{"formula": "CuSnO2", "sg": "#74", "xc": "rVV10", "remark": "not the ground state", "net magnetic moment [μB per formula unit]": 0.70}
{"formula": "KGaGeAs2", "sg": "#160", "xc": "r²SCAN+rVV10", "net magnetic moment [μB per formula unit]": 0.00}
{"formula": "calcium nitride chloride", "sg": "#166", "xc": "r²SCAN+rVV10", "net magnetic moment [μB per formula unit]": 0.00}
{"formula": "NaPb2MnCl8", "sg": "#10", "xc": "r²SCAN+U+rVV10", "net magnetic moment [μB per formula unit]": 4.00}
{"formula": "ordered scheelite-type bismuth iron molybdate", "xc": "HSE06", "remark": "in its own antiferromagnetic order", "net magnetic moment [μB per formula unit]": 0.00}
{"formula": "Sr2Cu2CdTiS6", "sg": "#14", "xc": "r2SCAN", "net magnetic moment [μB per formula unit]": 0.00}
{"formula": "SrCa7Ce8Re8H48", "sg": "#216", "xc": "r2SCAN", "remark": "the magnetic order is undecided", "net magnetic moment [μB per formula unit]": 8.00}
{"formula": "Li3MnCuAs2", "sg": "#62", "xc": "r2SCAN", "net magnetic moment [μB per formula unit]": 0.00}
{"formula": "Rh3NiGa2", "sg": "#164", "xc": "LDA (VWN)", "net magnetic moment [μB per formula unit]": 0.00}
{"formula": "CdAl4P4Se", "sg": "I-4", "xc": "r2SCAN", "net magnetic moment [μB per formula unit]": 0.00}
{"formula": "KNaTe", "sg": "#62", "xc": "r²SCAN+rVV10", "net magnetic moment [μB per formula unit]": 0.00}
{"formula": "CaZnSi", "sg": "#194", "xc": "PBE", "net magnetic moment [μB per formula unit]": 0.00}
{"formula": "Mn6Ni2CN", "sg": "#123", "xc": "PBE", "remark": "another spin order may be lower", "net magnetic moment [μB per formula unit]": 17.12}
{"formula": "Mg7Si2Bi2", "sg": "#166", "xc": "r2SCAN", "net magnetic moment [μB per formula unit]": 0.00}
{"formula": "BaCaMnO4", "sg": "#42", "xc": "ωB97X", "net magnetic moment [μB per formula unit]": 0.00}
{"formula": "Cr2CN", "sg": "#187", "xc": "PBEsol", "net magnetic moment [μB per formula unit]": 0.00}